Calculated properties

Calculations on ScTi$_{2}$Rh$_{3}$ in P4/mmm, no. 123 with r2SCAN meta-GGA yield a unit-cell volume of 92.52 Å³ and a number of atoms in the cell of 6.
Calculations on RbSn$_{2}$Br$_{5}$ in I4/mcm, no. 140 with r2SCANh yield a unit-cell volume (32 atoms) of 1080 Å³ and a volume per atom of 33.75 Å³.